Calculations on orthorhombic SiS$_2$(100) on a rhombohedral ZnSnF$_6$(01$\bar{1}$2) substrate with r2SCAN+rVV10 yield an ideal work of separation of 0.15 J/m^2, a shortest interatomic distance across the interface of 2.86 Å and an interfacial dipole of -0.59 eV.